Calculated properties

DFT (LDA) run on In4Ga4SeTe7 [Pm], Ge substituting for Ga (site 2 of 4), 1 in 8 (remark: doubtful: the moment doesn't fit the electron count, so bands are partly filled on this k-mesh) finished: net spin magnetisation per cell = 0.618 Bohr magnetons, highest spin magnetic moment among all atomic sites = 0.103 Bohr magnetons
r²SCAN+rVV10 run on LaCd (100) on top of CuInTe2 (001) (remark: this method failed a lab check: work of separation) finished: work of interfacial separation = 2.43 J m-2
SevenNet-0+D3(BJ) (machine-learned potential) run on ordered In0.25Ga0.5Al0.25Se [P3m1], substitutional Zn impurity at the Al site (next to 1 In and 3 Se), 1 in 6 finished: substitution energy E_sub = 0.51 eV
r²SCAN+rVV10 run on K3SbSe4 [R3c] finished: 11 component of the elastic stiffness tensor in Voigt notation = 22.6 GPa, 12 component of the elastic stiffness tensor in Voigt notation = 13.1 GPa, 13 component of the elastic stiffness tensor in Voigt notation = 14.6 GPa, 33 component of the elastic stiffness tensor in Voigt notation = 28.0 GPa, 44 component of the elastic stiffness tensor in Voigt notation = 9.6 GPa, 14 component of the elastic stiffness tensor in Voigt notation = 2.3 GPa
DFT-r2SCAN run on Au2Zn2In [P4/mbm] finished: mean imaginary part of the interband dielectric function from 800 to 2500 nm = 69
DFT-r2SCAN run on FeZn [P4/mmm] finished: modulus of rigidity = 56 GPa, E-modulus = 147 GPa
DFT-r2SCAN run on HfTi2AlC [P4/mmm] finished: spectral reflectance R(λ) at 450 nm = 54 %, spectral reflectance R(λ) at 550 nm = 50 %, spectral reflectance R(λ) at 633 nm = 48 %, spectral reflectance R(λ) at 650 nm = 47 %
r²SCAN + SOC run on CoP2 [P21/c], electrons (remark: The undoped crystal's own electrons and holes change the coefficient by 10 μV/K or more up to 10¹⁹ per cm³ at 600 K and up to 10²⁰ at 900 K, and the second set's often at heavier doping and lower temperature too. Those values, of which some even have their sign reversed, hang on the gap, and on giving electrons and holes the same relaxation time. r2SCAN usually makes a gap too narrow. HSE06 gives these bands a gap of 0.77 eV) finished: thermopower S with 1e+18 carriers/cm³ at 900 K = 31 μV K⁻¹, thermopower S with 1e+19 carriers/cm³ at 900 K = -98 μV K⁻¹, thermopower S with 1e+20 carriers/cm³ at 900 K = -383 μV K⁻¹, thermopower S with 1e+21 carriers/cm³ at 900 K = -217 μV K⁻¹
PET-MAD-S 1.6 (machine-learned potential) run on Cu2CdSnS2Se2 [Fmm2] finished: lowest zone-centre optic mode frequency (negative when imaginary) = 53.02 cm⁻¹, directionally averaged lattice thermal conductivity κL at room temperature = 4.151 W/m-K, directionally averaged lattice thermal conductivity at room temperature without isotope scattering = 4.200 W/m-K
DFT-r2SCAN run on ZrCuSn2(112) slab [P4/nmm] finished: specific surface energy = 1.08 J m-2
DFT-r2SCAN run on TlCaBiO4 [Imma] finished: splitting of the top two valence bands = 0.15 eV
DFT-HSE06 run on C16H14FeN6S4(10-1) slab [P-1], S-terminated, with S (out of CS), C (out of CS), H, C and H3N beneath, from the bulk band edges finished: valence band maximum below the vacuum level = 6.43 eV
r²SCAN+U run on Ba2FeO4 [I4/mmm] finished: Ba 5d partial density of states at the Fermi level per eV per Ba atom = 0.007, Fe 3d partial density of states at the Fermi level per eV per Fe atom = 0.12, O 2p partial density of states at the Fermi level per eV per O atom = 0.11
DFT-r2SCAN run on Ta7Fe6B8 [P6/m] finished: net spin moment = 0.00 μ_B/atom
r²SCAN + SOC run on Rb3IO5 [Cmcm], electrons finished: peak thermoelectric power factor per relaxation time at room temperature = 3.1 ×10¹⁰ W/(m K² s), peak thermoelectric power factor per relaxation time at 600 K = 8.2 ×10¹⁰ W/(m K² s), peak thermoelectric power factor per relaxation time at 900 K = 14 ×10¹⁰ W/(m K² s)
DFT-r2SCAN run on full-Heusler MnCo2Si, -1% biaxial strain in the (111) plane finished: density of states N(E) averaged over approximately EF ± 0.2 eV = 0.274 states/eV per atom, mean Fermi speed = 5.752 10⁵ m/s, degree of spin polarisation around EF = 99.37 %, highest spin magnetic moment among all atomic sites = 3.131 Bohr magnetons, energy relative to the unstrained structure = 3.592 meV per atom, average in-plane stress (tensile positive) = -5.390 GPa [experiment: unstrained MnCo2Si (Heusler, Fm-3m): ordered moment 3.57 μB (for Mn)]
DFT-r2SCAN run on EuOs4B4 [P42/n] (remark: metallic, and in good metals electrons carry most of the heat) finished: bulk/shear modulus ratio = 2.33, longitudinal sound velocity = 5.43 km s⁻¹, transverse wave speed cT = 2.84 km s⁻¹, Debye sound velocity vD = 3.17 km s⁻¹, T_Debye = 405 K, glass limit of κ_lat = 1.1 W/m-K
r²SCAN+D3(BJ)-ATM run on ordered CdSe0.25Te0.75 [I-42m] finished: lowest zone-centre optic mode frequency (negative when imaginary) = 35.38 cm⁻¹
r²SCAN+U run on La2Cu2O5 [Pnma] finished: net spin moment = 0.00 μ_B/atom
DFT-r2SCAN run on ErPtGa [Pnma] finished: absorptive part of the interband relative permittivity at 0.5 eV = 68, absorptive part of the interband relative permittivity at 0.75 eV = 55, absorptive part of the interband relative permittivity at 1 eV = 39, absorptive part of the interband relative permittivity at 1.25 eV = 23, absorptive part of the interband relative permittivity at 1.5 eV = 17, absorptive part of the interband relative permittivity at 2 eV = 12
r²SCAN+rVV10 run on Y2C (10-14) on top of La2Hf2O7 (110) (remark: this method failed a lab check: work of separation) finished: work of interfacial separation = 1.37 J m-2
DFT-r2SCAN run on ScRhIr6 [Fm-3m] finished: 3d orbital population per Sc atom (occupied states) = 2.0, band center ε_3d − EF of occupied Sc states = -3.35 eV, 4d orbital population per Rh atom (occupied states) = 8.1, band center ε_4d − EF of occupied Rh states = -3.56 eV, 5d orbital population per Ir atom (occupied states) = 7.9, band center ε_5d − EF of occupied Ir states = -3.44 eV
r²SCAN+U run on FeRh2O6 [P-31m] finished: unscreened Drude plasma frequency ħω_p = 1.69 eV, minimum Drude plasma frequency over polarization directions = 1.63 eV, position of the lowest plasmon resonance = 9.76 eV, absorptance averaged over the solar spectrum in the opaque limit = 67 %, VLT (10 nm film) = 53 %, hyperbolic bandwidth = 0.00 eV
DFT-r2SCAN run on CaFeRhC2 [I-4m2] finished: Fe–C nearest-neighbor distance = 2.01 angstrom, Rh–C nearest-neighbor distance = 2.01 angstrom, Ca–C nearest-neighbor distance = 3.00 angstrom
DFT-r2SCAN run on Fe3Ge4 [C2/m] finished: ρλ along the worst axis = 54.5 ×10⁻¹⁶ Ω m²
DFT-r2SCAN run on CoSnAs [Pmn21] finished: net spin moment = 0.00 μ_B/atom
DFT-HSE06 run on bixbyite Y2O3, substitutional Ca impurity at the Y site (remark: shallow levels aren't counted) finished: most negative thermodynamically stable charge state = -1 e
r²SCAN+rVV10 run on Hf2Si (101) on top of SrCuAs (10-10) finished: minimum atom–atom distance between film and substrate = 2.35 angstrom, interface dipole potential = -0.08 eV
r²SCAN with HSE06 band edges run on monoclinic AlNbO4 [C2/m], F on O's site, site 4i at 0.14 0 0.03, in the growth that favours it most finished: E_f(q = +1, EF = E_VBM) = -3.27 eV, E_f(q = 0, EF = E_VBM) = 0.74 eV, E_f(q = -1, EF = E_VBM) = 6.39 eV
DFT-r2SCAN run on GdAg2In [Fm-3m], (110) surface, ending in GdAg2In over GdAg2In finished: E_vac − EF = 3.75 eV
DFT-HSE06 run on SrGa2NpBr8 [P2/m] finished: calculated smallest direct gap = 1.45 eV
r²SCAN+U run on Ca3Cu8O11 [P2/m] finished: calculated density = 5.07 g cm⁻³, energy relative to competing phases = 55 meV per atom